First-principles data

compound	space group	functional	result
orthorhombic MgZnSc2Al2O8	Imm2	PBEsol	unit cell volume 298.8 Å³; number of formula units Z 2
tetragonal strontium calcium titanium oxide SrCaTi2O6	P4/mmm	rigid-ion Morse (force field)	cell volume V 117.3 Å³; number of atoms in the cell 10; volume per atom 11.73 Å³